Calculated properties

formula, symmetry, functional, result
tetragonal Nb2VCN2, I4/mmm, MACE-MPA-0 (machine-learned potential), volume of the conventional unit cell (Z = 2) 127.6 Å³
orthorhombic Li2K2GeSe4, Fddd, r²SCAN, volume of the conventional unit cell (Z = 8) 1926 Å³; volume per atom 26.75 Å³
tetragonal GaCu2TiLa, I-4m2, PET-MAD-S 1.6 (machine-learned potential), volume of the conventional unit cell (Z = 2) 186.7 Å³
tetragonal SnLi2MgTe4, I-4, SevenNet-l3i5 (machine-learned potential), volume of the conventional unit cell 538.4 Å³; number of formula units Z 2
cubic BeBaF4, F-43m, r2SCAN+rVV10, volume of the conventional unit cell (Z = 4) 359.8 Å³; volume per atom 14.99 Å³
orthorhombic In2LaO4, Cmcm, r²SCAN, volume of the conventional unit cell (28 atoms) 401.5 Å³
rhombohedral TiAl2CaO6, R32, rigid-ion Morse (force field), "volume of the conventional unit cell (hexagonal axes, 30 atoms) 301.4 Å³"
monoclinic Cu2Rb5KBr4, C2/m, r2SCAN+SOC, volume of the conventional unit cell 992.0 Å³; number of formula units Z 2
orthorhombic MnSr2As2, Ibam, r2SCAN+rVV10, volume of the conventional unit cell (Z = 4) 538.4 Å³
hexagonal Hf4AlN3, P6_3/mmc, r²SCAN, volume of the conventional unit cell 217.8 Å³; number of formula units Z 2
monoclinic HfCs2Cl8, C2/m, r2SCAN+rVV10, volume of the conventional unit cell 716.3 Å³; number of atoms in the cell 22
tetragonal Mo10W4NbTa, P4/mmm, GGA-PBEsol, volume of the conventional unit cell (16 atoms) 250.0 Å³